Simulation summary

compound  symmetry  system  method  remark  result  observed
monoclinic AuPS₂  Pm, monoclinic  biaxial ε∥ = -1%, (100) plane  r2SCAN+D4  -  strain energy Es 1.780 meV atom⁻¹; average in-plane stress (tensile positive) -1.304 GPa  -
hexagonal SrPdSi  P6₃/mmc, hexagonal  -  GGA-PBEsol  -  lowest ω_opt(Γ) (< 0 if imaginary) 67.13 1/cm  -
low cristobalite (SiO₂)  -  -  r²SCAN  -  vibrational frequency with the highest IR intensity 1084 1/cm; absolute infrared intensity of the most intense band 1204 km/mol; ΣI_IR 2443 km/mol; highest polar longitudinal optical phonon frequency 1246 1/cm  -
tetragonal CH₁₀BN₃  I4₁/amd, tetragonal  -  r2SCAN+rVV10 shifted to the HSE06 gap  -  absorption threshold for vertical transitions at α = 1 μm⁻¹ 7.10 eV; calculated energy difference ΔE (absorption onset minus band gap) 0.29 eV; absorption threshold for vertical transitions at α = 10 μm⁻¹ 7.15 eV; direct absorption coefficient at 589 nm 0.00 per μm; ideal solar cell efficiency for a 0.5 μm thick absorber with direct absorption only 0.0 %  -
orthorhombic PbH₃Cl  Cmc2₁, orthorhombic  -  HSE06+D3  -  calculated electronic band gap 4.9 eV  -
orthorhombic CuO₂F  C222₁, orthorhombic  -  HSE06+D3(BJ)  doubtful  calculated electronic band gap 0.4 eV  -
tetragonal RuCo₂Cu  I-4m2, tetragonal  -  GGA-PBEsol  doubtful  second-order elastic constant C12 187.7 GPa; second-order elastic constant C13 182.0 GPa; second-order elastic constant C33 347.0 GPa; second-order elastic constant C44 160.1 GPa; max. atomic spin moment ms 0.802 μ_B; ν (Hill average) 0.290  -
orthorhombic Zr₃Rh₂Si₃  Cmcm, orthorhombic  -  r²SCAN  -  shortest Rh–Si bond length 2.37 Å; shortest Zr–Si bond length 2.74 Å  -
Zr2VFe3  R-3m  -  r²SCAN  -  E_form -0.1 eV/atom  -
tetragonal BeCd₄Se₅  I-4, tetragonal  -  r²SCAN  -  lowest ω_opt(Γ) (< 0 if imaginary) 52.42 1/cm; orientationally averaged electronic relative permittivity εr,∞ 6.385; long-wavelength refractive index n∞ averaged over polarisation directions 2.527  -
LuGaO3  P63cm  holes  r2SCAN + SOC  The holes are so heavy that they may hop rather than move in bands, which the calculation assumes  maximum power factor divided by relaxation time at 300 K 8.1 ×10¹⁰ W/(m K² s); maximum power factor divided by relaxation time at 600 K 11 ×10¹⁰ W/(m K² s); maximum power factor divided by relaxation time at 900 K 10 ×10¹⁰ W/(m K² s)  -
orthorhombic Sc₂W₃O₁₂  Pbcn, orthorhombic  neutral O-site vacancy (VO), 8d (0.03, 0.32, 0.42), O-rich chemical potentials  r²SCAN  -  unrelaxed E_form 5.98 eV; change in net magnetic moment 0.0 μ_B  -
orthorhombic MoO₃(100) grown on tetragonal SnO(001)  -  -  r2SCAN+rVV10 with HSE06 band edges  -  valence band offset (MoO₃ relative to SnO) -2.58 eV; conduction band offset (MoO₃ relative to SnO) 0.38 eV  -
orthorhombic Ba₂OS  Pmn2₁, orthorhombic  -  r2SCAN+rVV10  -  magnitude of e²qQ/h at the S site 1.65 MHz; highest ν_NQR(S) 0.933 MHz  -
rhombohedral ordered In₀.₂Ga₀.₈P  R3m, rhombohedral  (11-20) surface plane, film thickness 3.9 Å  LDA  doubtful: it includes the strain energy of another functional's geometry  γ_surf 0.7 J m-2  -
realgar (As₄S₄)  -  -  r2SCAN+rVV10  -  density 3.55 g/cm³; decomposition energy ΔEd (compound minus competing phases) -11 meV atom⁻¹; atomization energy per atom 3.23 eV/atom  density 3.56 g/cm³ (realgar, 298 K)
cubic antiperovskite Ca₃GeO  Pm-3m, cubic  -  HSE06 + SOC  -  thermoelectric power of the undoped crystal at 300 K -9 μV K⁻¹; thermoelectric power of the undoped crystal at 600 K 14 μV K⁻¹; thermoelectric power of the undoped crystal at 900 K 31 μV K⁻¹  -
triclinic AgTiF₆  P-1, triclinic  T = 300 K  r²SCAN  -  frequency ω at which the normalized cumulative κL reaches 50% 47 1/cm; frequency ω at which the normalized cumulative κL reaches 90% 367 1/cm  -
tetragonal WPtCu  P4/nmm, tetragonal  -  r²SCAN  -  E_form -0.2 eV/atom  -
trigonal Cs₂MnRhH₆  P-3m1, trigonal  -  r²SCAN  has imaginary modes  most negative phonon frequency -13 1/cm  -
trigonal Ba₃CrPu₂O₉  P3m1, trigonal  -  r2SCAN+U  -  number of 5p electrons per barium atom in filled states 5.9; VBM-referenced center of mass of the occupied Ba 5p partial DOS -11.73 eV; number of 3d electrons per chromium atom in filled states 4.1; VBM-referenced center of mass of the occupied Cr 3d partial DOS -1.90 eV; number of 6d electrons per plutonium atom in filled states 1.7; VBM-referenced center of mass of the occupied Pu 6d partial DOS -3.58 eV  -
triclinic Ni₂SbO₃  P-1, triclinic  -  r2SCAN+U  -  G 43.9 GPa; E-modulus 114 GPa; lateral contraction ratio ν 0.30; density 5.77 g/cm³; B 80.5 GPa; elastic anisotropy (universal index) 1.6  -
cubic PtIn₆Ga₂O₈  Fm-3m, cubic  -  HSE  -  calculated electronic band gap 1.6 eV  -
CaHgCl2  R-3m  -  r²SCAN  -  lowest ω_opt(Γ) (< 0 if imaginary) 17.01 1/cm; orientationally averaged electronic relative permittivity εr,∞ 3.106; long-wavelength refractive index n∞ averaged over polarisation directions 1.762; refractive index difference ne − no -0.129  -
CuAu-type NiPt  -  dilute W solute  r²SCAN  it replaces Ni  heat of solution ΔH_sol at the solubility limit 0.00 eV; solute misfit volume 5.1 Å³ per solute atom; impurity magnetic moment -0.1 μ_B  -
monoclinic Fr₂MnVS₄  C2/c, monoclinic  -  r2SCAN+rVV10  -  electron effective mass for density of states calculations 4.9 m_e; effective DOS Nc (T = 300 K) 2.7e+20 cm^-3; energy separation to the next conduction band of the same spin 0.11 eV; effective mass of a hole (m*h) 3.7 m_e; mdh* 7.8 m_e; NV (300 K) 5.5e+20 cm^-3  -
monoclinic La₄RuSi  C2/c, monoclinic  -  r²SCAN  -  plasma frequency ωp 2.13 eV; Fermi-surface rms average of vF 2.71 ×10⁵ m/s; resistivity–mean free path product (ρλ) 31.7 ×10⁻¹⁶ Ω m²; ħω_p,min 1.73 eV; ħω_p (max) 2.52 eV; ρλ along the most favorable axis 23.1 ×10⁻¹⁶ Ω m²  -
Mg3WO6  R3  -  r²SCAN  -  G 84.8 GPa; E-modulus 215 GPa  -
monoclinic Zr₆B₂CS₃  C2/m, monoclinic  -  GGA-PBEsol  -  E_form -1.3 eV/atom  -
tetragonal K₃MgBr₅  I4/mcm, tetragonal  -  r2SCAN+rVV10  -  valence-band separation Ev1 − Ev2 0.14 eV  -
tetragonal ordered Mg₀.₂Cd₀.₈S  I-4m2, tetragonal  -  BEEF-vdW  -  V/N 26 Å³/atom  -
SrCaHgP2  Cmc21  -  r2SCAN+rVV10 shifted to the HSE06 gap  -  refractive index extrapolated to infinite wavelength 3.10; electronic contribution to the dielectric constant 9.59; refractive index at a wavelength of 589 nm 3.76; birefringence Δn at long wavelengths 0.077; birefringence Δn at 589 nm 0.384; absorption threshold for vertical transitions at α = 1 μm⁻¹ 1.44 eV  -